- Hf2InNTi (P4/mmm): r²SCAN electrons per atom (filled shells, Hf 5d) 3.0, band centre from the Fermi level (filled shells, Hf 5d) -2.72 eV, electrons per atom (filled shells, Ti 3d) 2.7, band centre from the Fermi level (filled shells, Ti 3d) -2.04 eV, electrons per atom (filled shells, In 5s) 1.1, band centre from the Fermi level (filled shells, In 5s) -7.11 eV
- Ru3Sc4Sn (R-3m): r²SCAN electrons per atom (filled shells, Sn 5p) 3.2, band centre from the Fermi level (filled shells, Sn 5p) -2.93 eV
- Bi2Rh3S2 (C2/m): r²SCAN unscreened plasma energy of free electrons 2.47 eV, least unscreened plasma energy over polarisations 1.86 eV, lowest plasmon 20.12 eV, sunlight absorbed by an opaque piece 48 %, daylight through a 10 nm film 23 %, width of hyperbolic range 0.00 eV
- InSr2Zn7 (P-4m2): r²SCAN resistivity times mean free path along worst axis 18.5 ×10⁻¹⁶ Ω m²
- CuInS3Sr (P21/m), CB electrons: r²SCAN + spin-orbit coupling (remark: The undoped crystal's own electrons and holes change the coefficient by 10 μV/K or more up to 10¹⁸ per cm³ at 900 K, and the second set's often at heavier doping and lower temperature too. Those values hang on the gap, and on giving electrons and holes the same relaxation time. r2SCAN usually makes a gap too narrow. HSE06 gives these bands a gap of 1.67 eV) Seebeck coefficient at 600 K (doping 1e+18 per cm³) -508 μV/K, Seebeck coefficient at 600 K (doping 1e+19 per cm³) -320 μV/K, Seebeck coefficient at 600 K (doping 1e+20 per cm³) -176 μV/K, Seebeck coefficient at 600 K (doping 1e+21 per cm³) -96 μV/K
- AgCd2GaO4 (I-42m): HSE06 calculated band gap 1.09 eV
- Be3F3O3Y (R3), temperature: 300, grain: 20: Boltzmann equation in r²SCAN mean lattice thermal conductivity at 300 K by the Boltzmann equation in r2SCAN 9.68 W/(m K), lattice thermal conductivity in its worst direction at 300 K by the Boltzmann equation in r2SCAN 6.66 W/(m K), ratio of the best direction's lattice thermal conductivity to the worst's at 300 K by the Boltzmann equation in r2SCAN 1.68, mean width of the phonons, as a share of their frequency, at 300 K by the Boltzmann equation in r2SCAN 1.39 %, share of the lattice thermal conductivity that is tunnelling between modes at 300 K by the Boltzmann equation in r2SCAN 3.88 %, mean lattice thermal conductivity in r2SCAN at 300 K in grains of 20 nm 5.2 W/(m K)
- O9P2SnSr2 (C2/c): r²SCAN shear modulus 47.6 GPa, Young's modulus 124 GPa, Poisson ratio 0.30, density 4.68 g/cm³, hydrostatic bulk modulus 102 GPa, universal anisotropy index 1.1
- amorphous Hf58Ge30Si12 oxide: r²SCAN+rVV10 (remark: a learned potential made the glass) harmonic heat capacity (500 K) 0.404 J/(g K), harmonic heat capacity (600 K) 0.421 J/(g K)
- SrAl2O4 (P21), Sr migration by the interstitial mechanism, charge: 2, path: the easiest: HSE06 on a learned potential's paths migration barrier 1.22 eV
- Al2GaN3 (Cm): r²SCAN percent change of axes for 1 percent of volume (a) 0.35, percent change of axes for 1 percent of volume (b) 0.33, percent change of axes for 1 percent of volume (c) 0.33
- Mn2CrTiS6 (R3): r²SCAN (remark: not the ground state) energy of formation -1.12 eV/atom
- VWF6 (R-3): r²SCAN+U shear modulus 21.1 GPa, Young's modulus 50.0 GPa, Poisson ratio 0.19, density 5.32 g/cm³, hydrostatic bulk modulus 22.5 GPa, universal anisotropy index 5.3
- LiNiIrO4 (Imma): HSE06 calculated band gap 0.78 eV
- C2Co3 (P-3m1): r²SCAN energy of formation 0.11 eV/atom
- Cu3Ir4O12 (Im-3): r²SCAN Curie Weiss temperature 182 K
- B2Ir3Sm (P6/mmm): r²SCAN interband ε2 (3 eV) 18, interband ε2 (5 eV) 11
- Cs2F6GaTl (Fm-3m): r²SCAN shifted to the HSE06 gap + spin-orbit coupling onset of direct absorption at 10 per μm 6.13 eV, direct absorption at 589 nm 0.00 per μm, efficiency of an ideal solar cell 0.5 μm thick by direct absorption 0.0 %
- Bi3GaO6 (P21/c): r²SCAN + spin-orbit coupling valence spin splitting 0.00 meV, valence spin splitting coefficient α 0.00 eV Å, conduction spin splitting 0.00 meV, conduction spin splitting coefficient α 0.00 eV Å
- Ba2In2O10SSi3 (Pca21): r²SCAN distance to the next valence band 0.00 eV
- Sc3NiAl2 (P4/mmm): r²SCAN resistivity times mean free path along worst axis 24.7 ×10⁻¹⁶ Ω m²
- HfOTi2(021) (Cmmm), Ti termination above HfO: r²SCAN surface energy 2.12 J/m2
- N4Ta3Ti (Pm-3m): r²SCAN calculated band gap 0.00 eV
- wurtzite beryllium oxide, Ti interstitial migration, q=+4: r²SCAN (remark: In r2SCAN another form that isn't compact lies up to 0.1 eV below the one that the barrier counts from; this method missed its lab check) migration barrier (within the (0 0 1) plane) 2.04 eV